PET-OMat-S (machine-learned potential) run on monoclinic TiNaSe2 (C2/c) finished: unit-cell volume = 412.2 Å³, number of formula units Z = 4, volume per atom = 25.76 Å³
r2SCAN meta-GGA run on pyrite-type FeSe2 finished: volume of the unit cell = 192.1 Å³, number of formula units Z = 4
rev-vdW-DF2 run on orthorhombic GaAuH4 (Cmmm) finished: unit cell volume = 138.6 Å³, number of formula units Z = 2
HSE06 hybrid DFT run on tetragonal Y2TeO6 (I-42m) finished: volume of the conventional unit cell (Z = 2) = 256.2 Å³
r2SCAN meta-GGA run on monoclinic BiY3Te2 (C2/m) finished: cell volume V (12 atoms) = 360.9 Å³
DFT (PBEsol) run on monoclinic GaZnSbS (Cm) finished: volume of the unit cell (Z = 2) = 192.3 Å³, volume per atom = 24.03 Å³
SevenNet-0 (machine-learned potential) run on AuAg2In (F222) finished: volume of the unit cell (Z = 4) = 303.2 Å³, volume per atom = 18.95 Å³
OFR2 run on trigonal Sc3C2 (P-3m1) finished: unit cell volume = 81.41 Å³, number of atoms in the cell = 5, volume per atom = 16.28 Å³
r2SCAN meta-GGA run on hexagonal BiPd2Te (P-6m2) finished: unit cell volume = 88.76 Å³, number of atoms in the cell = 4
r2SCAN meta-GGA run on tetragonal Al3Ir4Ta (P4/mmm) finished: unit cell volume (8 atoms) = 115.1 Å³
r2SCAN meta-GGA run on PdBi (Cmc21) finished: cell volume V = 686.4 Å³, number of formula units Z = 16
DFT (PBEsol) run on orthorhombic Co4Ir3 (Imm2) (remark: not the ground state) finished: unit-cell volume = 168.5 Å³, number of formula units Z = 2, volume per atom = 12.04 Å³